RbZn₂AsH₂ [#63] was studied in r²SCAN, where its formation energy relative to the convex hull equals 27 meV/atom, its cohesive energy (E_coh) equals 2.15 eV atom⁻¹ and its density equals 3.92 g/cc. Cs₂NaRhH₆ [#164] was studied in r²SCAN, where its nearest-neighbour Rh–H distance equals 1.68 Å, its nearest-neighbour Na–H distance equals 2.30 Å and its nearest-neighbour Cs–H distance equals 3.10 Å.